First-principles data

r²SCAN run on orthorhombic intermetallic Nb2Co3Ir3 in Amm2 finished: formation energy from the elements = -0.36 eV/atom
r²SCAN run on hexagonal SrTa4O11 (strontium tantalum oxide) in P6_322 finished: largest eigenvalue of κ_lat (r2SCAN, phonon BTE, T = 300 K) = 3.43 W/m·K
HSE06 run on Ti2GaC in R3m, (11-20) surface, 6.1 Å film finished: DOS within ~0.2 eV of EF = 0.597 states/eV per atom
r2SCAN, static, by perturbation theory run on triclinic GePO3N in P1 finished: largest zero-frequency second-harmonic coefficient d for co-polarized fields = 5.20 pm/V, powder average of the second-order non-linear coefficient d at zero frequency = 2.77 pm/V
SevenNet-l3i5 (machine-learned potential) run on Mo2Co5NiAl4 in I4/mmm finished: polycrystalline transverse sound velocity = 3.110 km/s, elastic Debye temperature θD = 449.1 K
r2SCAN with spin–orbit coupling run on triclinic As2Te2S in P-1 (remark: The undoped crystal's own electrons and holes change the coefficient by 10 μV/K or more up to 10¹⁹ per cm³ at 600 K and up to 10²⁰ at 900 K, and the second set's often at heavier doping and lower temperature too. Those values, of which some even have their sign reversed, hang on the gap, and on giving electrons and holes the same relaxation time. r2SCAN usually makes a gap too narrow. HSE06 gives these bands a gap of 0.74 eV) finished: thermoelectric power of the undoped crystal along its lowest-resistivity direction at 300 K = -617 μV K⁻¹, thermoelectric power of the undoped crystal along its lowest-resistivity direction at 600 K = -379 μV K⁻¹, thermoelectric power of the undoped crystal along its lowest-resistivity direction at 900 K = -300 μV K⁻¹, intrinsic Seebeck coefficient along the second most conductive axis at 300 K = 222 μV K⁻¹, intrinsic Seebeck coefficient along the second most conductive axis at 600 K = 152 μV K⁻¹, intrinsic Seebeck coefficient along the second most conductive axis at 900 K = 119 μV K⁻¹
EAM (force field) run on orthorhombic intermetallic Ni3Pd in Imm2 finished: wavenumber of the lowest-lying optical phonon at the Brillouin zone centre (negative if imaginary) = 97.85 cm⁻¹
r²SCAN run on hexagonal Al3CP3ON6 in P-6 finished: formation energy from the elements = -1.06 eV/atom
HSE06 run on stannite Ag2CdSnS4 finished: calculated band gap = 1.40 eV
HSE06 run on cubic Y2O3 in Ia-3, Si(Y)-Ge(Y) associate finished: complex binding energy (energy cost of separating the pair) for Ge(Y)^• + Si(Y)^•• -> (Ge(Y)-Si(Y))^••• = 0.41 eV, complex binding energy (energy cost of separating the pair) for Ge(Y)^• + Si(Y)^• -> (Ge(Y)-Si(Y))^•• = 0.54 eV, complex binding energy (energy cost of separating the pair) for Ge(Y)′ + Si(Y)^• -> (Ge(Y)-Si(Y))^× = 1.23 eV, complex binding energy (energy cost of separating the pair) for Ge(Y)′ + Si(Y)′ -> (Ge(Y)-Si(Y))′′ = 0.69 eV
DD-r2SCANH run on orthorhombic Ca3Sn2O7 (calcium tin oxide) in Cmmm finished: calculated band gap = 4.82 eV
r²SCAN run on Ir3Hf/ZrO2 gate stack (remark: a learned potential made the glass; this method failed a lab check: effective work function on HfO₂) finished: effective work function (EWF) = 4.437 eV